{"compound": "ReN₂", "space_group": "Fd3̄m, No. 227", "method": "DFT (r2SCAN)", "volumetric mass density [g/cm3]": 4.81, "formation energy ΔEcp relative to the most competing phases [meV atom⁻¹]": 156, "cohesion energy [eV atom⁻¹]": 5.60, "electronic DOS g(EF) [per eV per atom]": 0.38}
{"compound": "amorphous Ge22Sb20S39Se19", "method": "r2SCAN+rVV10", "remark": "a learned potential made the glass", "specific mass [g/cm3]": 4.07}
{"compound": "Sc₂Te₃", "space_group": "R3̄m, No. 166", "method": "r2SCAN+D4", "volumetric mass density [g/cm3]": 5.19, "formation energy ΔEcp relative to the most competing phases [meV atom⁻¹]": 58, "measured": "Sc2Te3 (hexagonal): density 5.29 g/cm³ (298 K)"}
{"compound": "Mn7Co9B4", "space_group": "Cmmm", "method": "DFT (r2SCAN)", "volumetric mass density [g/cm3]": 7.69, "formation energy ΔEcp relative to the most competing phases [meV atom⁻¹]": 99, "cohesion energy [eV atom⁻¹]": 4.69, "electronic DOS g(EF) [per eV per atom]": 0.61}
{"compound": "amorphous Si45Al23Zn21Ba11 oxide", "method": "r2SCAN+rVV10", "remark": "a learned potential made the glass", "specific mass [g/cm3]": 3.35}
{"compound": "CuMnTe₄", "space_group": "P2/m, No. 10", "method": "r2SCAN+rVV10", "volumetric mass density [g/cm3]": 6.67}
{"compound": "Cd₈Si₉Sb₁₅", "space_group": "C2, No. 5", "system": "without spin polarization", "method": "HSEsol", "volumetric mass density [g/cm3]": 5.36}
{"compound": "SrCaMoO5", "space_group": "P212121", "method": "r2SCAN+rVV10", "volumetric mass density [g/cm3]": 4.52, "formation energy ΔEcp relative to the most competing phases [meV atom⁻¹]": 15, "cohesion energy [eV atom⁻¹]": 5.96}